Calculated properties

Calculations on Al3SbO7 in R3m with rSCAN yield a harmonic average of the effective mass of holes over crystal directions of 2.469 m₀.